tetragonal BaWO4 / r²SCAN / calculated minimum direct band gap 5.29 eV / calculated band gap with SOC 5.20 eV
EuTmCuS3 (Cmcm) / HSE06 / high-frequency dielectric constant 6.27 / refractive index (RI) 2.50 / birefringence 0.113 / reflectivity below the band gap 0.184 / electronic dipole polarizability 18.9 Å³ per formula unit